The (0001) surface of Mg2V2Rh5Al (R-3m) was studied in r2SCAN meta-GGA, where its work function equals 3.79 eV.
Holes in the valence band of As4CdGa4Se (R3m) was studied in HSE06+SOC, where its thermopower at 900 K for a doping level of 1e+18 cm⁻³ equals 588 uV/K, its thermopower at 900 K for a doping level of 1e+19 cm⁻³ equals 396 uV/K, its thermopower at 900 K for a doping level of 1e+20 cm⁻³ equals 220 uV/K and its thermopower at 900 K for a doping level of 1e+21 cm⁻³ equals 101 uV/K.
Within r2SCAN meta-GGA, BaPt2Au4 (I4/mmm) is found to have a DOS(EF) of 0.40 per eV per atom.
Within r2SCAN meta-GGA, BiGaO3 (Pmc21) is found to have a spontaneous polarization of 127 μC cm⁻², a ferroelectric switching barrier (upper bound) of 100 meV/atom, a potential-well depth of the polar phase (upper limit) of 100 meV/atom, an upper limit of the intrinsic coercive field of 24.4 MV/cm and a nonpolar reference energy per atom above the polar state of 100 meV/atom.
Within vdW-DF3-opt1, the (110) MoRh2Ti3 surface (P4/mmm) (6.6 Å thick layer) is found to have a work function of 4.55 eV.
alpha-beryllia (at T = 600 K) was studied in r2SCAN meta-GGA, where its median MFP of heat-carrying phonons equals 31 nm, its median group velocity of heat-carrying phonons equals 6.5 km/s and its median heat-carrier lifetime equals 4.7 ps.
BFeY (P4/nmm) was studied in r2SCAN+rVV10, where its theoretical energy band gap equals 0.00 eV.
Within r2SCAN meta-GGA, CrNi14W (P4/mmm) is found to have an avg. Bader charge (W) of 0.81 e, an avg. Bader charge (Cr) of 0.90 e and an avg. Bader charge (Ni) of -0.12 e.
PbHfO3/KTaO3 on BiSc0.25In0.75O3(001) was studied in a dielectric-dependent hybrid+SOC, where its ΔEv (PbHfO3 relative to KTaO3) equals 0.728 eV, its theoretical Eg(PbHfO3) equals 3.563 eV and its theoretical Eg(KTaO3) equals 3.592 eV.
rocksaline MgMoN2 was studied in HSE06 hybrid DFT, where its theoretical direct band gap equals 2.38 eV.
A Te vacancy in AgInMg2Te4 (I-42m) was studied in r2SCAN+rVV10 with HSE06 band edges, where its free-to-bound emission linewidth at 300 K (hole capture in charge state +1) equals 0.34 eV.
Ag2AlGaSr (Imm2) was studied in r2SCAN meta-GGA, where its strontium electric field gradient (Vzz) equals -2.20 ×10²¹ V/m², its ηQ(Sr) equals 0.14, its unsigned quadrupole coupling constant (QCC) of Sr equals 16.2 MHz, its Sr NQR frequency ν_NQR (highest line) equals 2.70 MHz, its gallium electric field gradient (Vzz) equals -3.26 ×10²¹ V/m² and its ηQ(Ga) equals 0.22.
CuAu-type IrNb was studied in r2SCAN meta-GGA, where its heat of formation equals -0.59 eV atom⁻¹.
InMn2Zr3 (P4/mmm) was studied in r2SCAN meta-GGA, where its avg. Bader charge (Zr) equals 0.82 e, its avg. Bader charge (Mn) equals -0.78 e and its avg. Bader charge (In) equals -0.90 e.
Al on the Be site in SiS2-type beryllium iodide was studied in HSE06 hybrid DFT (remark: further charges may be stable), where its (+/-) CTL above the VBM equals 2.97 eV and its (+/-) CTL below the CBM equals 1.81 eV.
Al5Hf (Cmmm) (uniaxial strain ε = -1% along [001]) was studied in PET-OMat-S (machine-learned potential), where its strain energy equals 0.568 meV/atom and its σ_uniaxial (tensile > 0) equals -1.049 GPa.
Within r2SCAN meta-GGA, Ge8IrSc4 (Pmm2) is found to have a L* of 78, an a* of 0.00, a CIELAB yellow-blue coordinate b* of 0.00 and a colour coordinate C* (CIELAB) of 0.00.
P2Pd4SbSr (P4/mmm) was studied in r2SCAN meta-GGA, where its DOS(EF) equals 0.46 per eV per atom.
In8IrO8 (Fm-3m) was studied in r2SCAN meta-GGA, where its iridium electric field gradient (Vzz) equals 0.00 ×10²¹ V/m², its oxygen electric field gradient (Vzz) equals 3.59 ×10²¹ V/m², its ηQ(O) equals 0.00, its unsigned quadrupole coupling constant (QCC) of O equals 2.22 MHz and its O NQR frequency ν_NQR (highest line) equals 0.667 MHz.
C2H6N8O4 (P-1) was studied in r2SCAN+rVV10, where its electron effective mass m* equals 7.70 m_0.
ordered Al2Se1.5S1.5 (Cm) (uniaxial strain ε = +0.5% along [001]) was studied in HSE06+D3(BJ), where its softest optical mode frequency at q = 0 (negative if unstable) equals 55.64 cm^-1.
MoO8PbSrW (I-4) was studied in GGA-PBEsol, where its elastic constant C13 equals 49.47 GPa, its elastic constant C33 equals 99.48 GPa, its elastic constant C44 equals 28.43 GPa, its ν_VRH equals 0.323, its isotropic aggregate VP equals 4.102 km/s and its aggregate shear-wave velocity VS equals 2.099 km/s.
Within r2SCAN+rVV10, C23H28N2O5 (C2) is found to have an avg. Bader charge (C) of 0.28 e, an avg. Bader charge (H) of 0.08 e, an avg. Bader charge (O) of -1.21 e and an avg. Bader charge (N) of -1.30 e.
BaZnO2(10-10) grown on InGaSb2(100) [zincblende (110)] was studied in r2SCAN+rVV10 with HSE06 band edges, where its ΔEv (BaZnO2 relative to InGaSb2) equals -2.39 eV and its ΔEc (BaZnO2 relative to InGaSb2) equals 1.48 eV.